Computed values

[r2SCAN] TlPt(PO₄)₂ [R-3]: net spin moment μ_S from a spin-orbit calculation = 0.72 μB per formula unit
[r2SCAN] Gd4PtCd [F-43m]: net spin moment μ_S from a spin-orbit calculation = 3.80 μB per formula unit